Task: estimate the r2SCAN+U and HSE06 result for CrF3 [P4/mbm].
Answer: high-frequency dielectric constant 2.40, lattice contribution to the static dielectric constant 2.80, refractive index 1.55, Δn 0.002, reflectance in the transparent region below the gap 0.046 and electronic polarizability 3.98 Å³ per formula unit
In the lab, CrF3 (R-3c) shows a refractive index of 1.568 (at 589 nm, in the basal plane).

Q: What does r2SCAN give for Sr3Al2As3P [C2]?
A: The atomic volume is 26.4 Å^3/atom.

Task: estimate the r2SCAN shifted to the HSE06 gap result for NaP [P212121].
Answer: refractive index along the a axis at 589 nm 3.47, b-axis refractive index at 589 nm 3.12 and refractive index n in the crystallographic c direction at λ = 589 nm 2.91

Task: estimate the r2SCAN result for SrAuIn [Pnma].
Answer: formation energy per atom -0.75 eV per atom

Q: What does r2SCAN+rVV10 give for Tl2SnAs2Se6 [P-3]?
A: The 4s-projected electron count per As site in the occupied bands is 1.7, the occupied As 4s band center relative to the valence band maximum is -10.74 eV, the 4p-projected electron count per As site in the occupied bands is 2.9, the 4p-projected electron count per Se site in the occupied bands is 4.4 and the occupied Se 4p band center relative to the valence band maximum is -2.33 eV.

Task: estimate the r2SCAN result for SrCa2PdPt8 [R-3m].
Answer: mean Bader basin volume V_Bader of Sr 16.8 Å^3, mean Bader basin volume V_Bader of Ca 12.9 Å^3, mean Bader basin volume V_Bader of Pd 18.7 Å^3 and mean Bader basin volume V_Bader of Pt 20.3 Å^3

Q: What does r2SCAN+rVV10 give for C5H4O2 [Pna21]?
A: The nearest-neighbour C–H distance is 1.08 Å and the nearest-neighbour C–O distance is 1.22 Å.

Q: What does r2SCAN give for In4GaAs4Sb [I-4m2] (under biaxial strain of +1.5% in the (001) plane)?
A: The strain along the (001) plane normal is -1.576 %.

Q: What does r2SCAN give for K3NaV2O7 [C2/m]?
A: The elastic tensor component C11 is 81.8 GPa, the elastic tensor component C12 is 22.7 GPa, the elastic tensor component C13 is 31.2 GPa, the elastic tensor component C22 is 85.0 GPa, the elastic tensor component C23 is 16.6 GPa and the elastic tensor component C33 is 60.3 GPa.

Q: What does r2SCAN+rVV10 give for AuIr2Te4 [Fd-3m]?
A: The elastic tensor component C11 is 138 GPa, the elastic tensor component C12 is 79.8 GPa and the elastic tensor component C44 is 26.3 GPa.

Q: What does r2SCAN+rVV10 with HSE06 band edges give for the point defect Vac_Mo in Mo2SeS3 [P3m1] (1b site at fractional coordinates 1/3, 2/3, 0.49, optimal growth conditions for forming this defect)?
A: The formation energy at the VBM for charge state +1 is 4.15 eV, the formation energy at the VBM for charge state 0 is 4.20 eV, the formation energy at the VBM for charge state -1 is 4.77 eV, the formation energy at the VBM for charge state -2 is 5.82 eV, the formation energy at the VBM for charge state -3 is 7.19 eV and the formation energy at the VBM for charge state -4 is 8.58 eV.

Task: estimate the r2SCAN result for PdCd2In [P63/mmc].
Answer: K0 88 GPa

Task: estimate the r2SCAN result for Mg4Ru [I4/m].
Answer: (ρλ)_max (worst transport axis) 20.1 ×10⁻¹⁶ Ω m²

Task: estimate the r2SCAN result for LuInSi2O7 [C2].
Answer: formation energy per atom -2.99 eV per atom

Task: estimate the r2SCAN+rVV10 result for a (100)-oriented surface of pentahydroborite (CaB2O(OH)6·2H2O) (H termination above O).
Answer: surface energy 0.56 J m⁻²

Task: estimate the HSE06+D3 result for SiH3Br [Pmn21] (remark: without LO-TO splitting).
Answer: highest phonon wavenumber at q = 0 (without LO–TO splitting) 2275 1/cm

Task: estimate the r2SCAN+rVV10 result for CuGaZrTe3 [P21/m].
Answer: 3d-projected electron count per Cu site in the occupied bands 9.8, occupied Cu 3d band center relative to the valence band maximum -3.02 eV, 4s-projected electron count per Ga site in the occupied bands 1.8, occupied Ga 4s band center relative to the valence band maximum -4.76 eV, 4p-projected electron count per Ga site in the occupied bands 1.3 and 4d-projected electron count per Zr site in the occupied bands 2.9

Task: estimate the r2SCAN+rVV10 shifted to the HSE06 gap result for C29H33BNO2P [P1].
Answer: refractive index at 589 nm for light polarized at 29° to a 1.71, index of refraction at 589 nm for light polarized 42° from the c-axis 1.79 and n (λ = 589 nm, E at 44° to b) 1.85

Q: What does r2SCAN give for Fe2VSe4 [Cm]?
A: The formation energy per atom is -0.57 eV per atom.

Task: estimate the r2SCAN+U result for Na6Ni3MnSb2O12 [P2].
Answer: hull distance 4 meV/atom, ρ_calc 5.04 g/cm^3 and DFT+SOC formation energy -1.780 eV per atom

Task: estimate the HSE06 result for Ni3B [R-3c].
Answer: lowest optical-branch frequency at the BZ center (negative for an imaginary mode) 106.7 1/cm

Task: estimate the r2SCAN+rVV10 shifted to the HSE06 gap result for AgZrCl6 [C2/m].
Answer: refractive index n (λ → ∞) 2.19, high-frequency dielectric constant 4.80, refractive index n (λ = 589 nm) 2.16, optical birefringence (λ → ∞) 0.489, Δn at 589 nm 0.931 and direct-transition absorption onset at α = 1 × 10⁴ cm⁻¹ 1.65 eV

Q: What does r2SCAN give for Hf2TaMn3 [P63/mmc]?
A: The elastic tensor component C11 is 236 GPa, the elastic tensor component C12 is 81.5 GPa, the elastic tensor component C13 is 43.0 GPa, the elastic tensor component C33 is 179 GPa and the elastic tensor component C44 is 63.0 GPa.

Q: What does r2SCAN+rVV10 give for RbGeBr3 [Pna21]?
A: The electron m* (∥ c) is 0.20 m₀, the a-axis electron effective mass is 1.1 m₀ and the me* along b is 1.7 m₀.